With DFT (r2SCAN), we obtain for monoclinic TaB3 (C2/m) a cell volume V of 137.0 Å³ and a number of atoms in the cell of 16.
With rev-vdW-DF2, we obtain for tetragonal W3IrPt2 (P4/mmm) a unit cell volume of 91.19 Å³, a number of formula units Z of 1 and a volume per atom of 15.20 Å³.